DFT results

borcarite (Ca4Mg[B4O6(OH)6](CO3)2), holes; r2SCAN + spin-orbit coupling (remark: The holes are so heavy that they may hop rather than move in bands, which the calculation assumes); Seebeck coefficient S at T = 600 K and doping concentration 1e+18 cm⁻³ 754 μV K⁻¹; Seebeck coefficient S at T = 600 K and doping concentration 1e+19 cm⁻³ 556 μV K⁻¹; Seebeck coefficient S at T = 600 K and doping concentration 1e+20 cm⁻³ 357 μV K⁻¹; Seebeck coefficient S at T = 600 K and doping concentration 1e+21 cm⁻³ 160 μV K⁻¹
cesium sodium yttrium chloride (Fm-3m), negative charge carriers (e⁻); HSE06 + spin-orbit coupling; Seebeck coefficient S at T = 600 K and doping concentration 1e+18 cm⁻³ -746 μV K⁻¹; Seebeck coefficient S at T = 600 K and doping concentration 1e+19 cm⁻³ -548 μV K⁻¹; Seebeck coefficient S at T = 600 K and doping concentration 1e+20 cm⁻³ -351 μV K⁻¹; Seebeck coefficient S at T = 600 K and doping concentration 1e+21 cm⁻³ -165 μV K⁻¹
Li2HfO3 (C2/c), holes; HSE06 + spin-orbit coupling; Seebeck coefficient S at T = 600 K and doping concentration 1e+18 cm⁻³ 754 μV K⁻¹; Seebeck coefficient S at T = 600 K and doping concentration 1e+19 cm⁻³ 556 μV K⁻¹; Seebeck coefficient S at T = 600 K and doping concentration 1e+20 cm⁻³ 364 μV K⁻¹; Seebeck coefficient S at T = 600 K and doping concentration 1e+21 cm⁻³ 201 μV K⁻¹
Ca3Ge2P4 (P2_1/c), holes; r2SCAN + spin-orbit coupling (remark: The undoped crystal's own electrons and holes change the coefficient by 10 μV/K or more up to 10¹⁸ per cm³ at 900 K, and the second set's often at heavier doping and lower temperature too. Those values hang on the gap, and on giving electrons and holes the same relaxation time. r2SCAN usually makes a gap too narrow. HSE06 gives these bands a gap of 1.37 eV); Seebeck coefficient S at T = 600 K and doping concentration 1e+18 cm⁻³ 534 μV K⁻¹; Seebeck coefficient S at T = 600 K and doping concentration 1e+19 cm⁻³ 337 μV K⁻¹; Seebeck coefficient S at T = 600 K and doping concentration 1e+20 cm⁻³ 154 μV K⁻¹; Seebeck coefficient S at T = 600 K and doping concentration 1e+21 cm⁻³ 68 μV K⁻¹
tetrasodium orthosilicate (P-1), holes; HSE06 + spin-orbit coupling (remark: The holes are so heavy that they may hop rather than move in bands, which the calculation assumes); Seebeck coefficient S at T = 600 K and doping concentration 1e+18 cm⁻³ 882 μV K⁻¹; Seebeck coefficient S at T = 600 K and doping concentration 1e+19 cm⁻³ 684 μV K⁻¹; Seebeck coefficient S at T = 600 K and doping concentration 1e+20 cm⁻³ 486 μV K⁻¹; Seebeck coefficient S at T = 600 K and doping concentration 1e+21 cm⁻³ 290 μV K⁻¹
cubic magnesium stannide, negative charge carriers (e⁻); r2SCAN + spin-orbit coupling (remark: The undoped crystal's own electrons and holes change the coefficient by 10 μV/K or more up to 10¹⁹ per cm³ at 300 K, up to 10²⁰ at 600 K and up to 10²⁰ at 900 K, and the second set's often at heavier doping and lower temperature too. Those values hang on the gap, and on giving electrons and holes the same relaxation time. r2SCAN usually makes a gap too narrow. HSE06 gives these bands a gap of 0.03 eV); Seebeck coefficient S at T = 600 K and doping concentration 1e+18 cm⁻³ -52 μV K⁻¹; Seebeck coefficient S at T = 600 K and doping concentration 1e+19 cm⁻³ -93 μV K⁻¹; Seebeck coefficient S at T = 600 K and doping concentration 1e+20 cm⁻³ -173 μV K⁻¹; Seebeck coefficient S at T = 600 K and doping concentration 1e+21 cm⁻³ -82 μV K⁻¹
LiTbO2 (Pnma), electrons; DFT-HSE06; Seebeck coefficient S at T = 600 K and doping concentration 1e+18 cm⁻³ -645 μV K⁻¹; Seebeck coefficient S at T = 600 K and doping concentration 1e+19 cm⁻³ -447 μV K⁻¹; Seebeck coefficient S at T = 600 K and doping concentration 1e+20 cm⁻³ -256 μV K⁻¹; Seebeck coefficient S at T = 600 K and doping concentration 1e+21 cm⁻³ -100 μV K⁻¹
K2Cd2O3 (P2_1/c), negative charge carriers (e⁻); HSE06 + spin-orbit coupling; Seebeck coefficient S at T = 600 K and doping concentration 1e+18 cm⁻³ -424 μV K⁻¹; Seebeck coefficient S at T = 600 K and doping concentration 1e+19 cm⁻³ -233 μV K⁻¹; Seebeck coefficient S at T = 600 K and doping concentration 1e+20 cm⁻³ -82 μV K⁻¹